compound, space group, case, theory, remark, result
MgCdHgTe₃, Cm, -, PBEsol, -, hole effective mass (harmonic mean over directions) 0.166 m0; G_VRH 13.07 GPa; aggregate Young's modulus Y (VRH) 35.31 GPa; νH 0.351; longitudinal sound speed in the polycrystalline material 3.115 km/s
TiGeO₄, P2₁, 4 + 4 superlattice, r2SCAN, doubtful, hole effective mass (harmonic mean over directions) 3.581 m0
Cd2SiGeN4, I-4, -, vdW-DF3-opt1, -, hole effective mass (harmonic mean over directions) 1.067 m0; highest phonon frequency at q = 0 for the cell used in the calculation 825.0 1/cm; CdGeN₂–CdSiN₂ mixing energy (I4̄2d endmembers as reference) 4.230 meV atom⁻¹
MgHg₂S₃, Cm, Cm order, r2SCAN, -, hole effective mass (harmonic mean over directions) 0.287 m0; relative energy E_rel (reference: Cc ordering) 2.137 meV atom⁻¹